First-principles data

compound & space group & theory & result \\
\hline
tetragonal V$_{5}$W$_{3}$ & P4/mmm, no. 123 & r2SCAN & unit cell volume 113.7 Å³; number of atoms in the cell 8 \\
rhombohedral Zn$_{2}$Pt$_{3}$ & R$\bar{3}$m, no. 166 & PBEsol & unit cell volume (hexagonal axes) 218.0 Å³; number of formula units Z 3 \\
orthorhombic AgTe & Pnma, no. 62 & vdW-DF3-opt2 & volume of the conventional unit cell (Z = 16) 826.6 Å³ \\
AlSb & - & PBEsol & volume of the unit cell 232.9 Å³; number of formula units Z 4; volume per atom 29.11 Å³ \\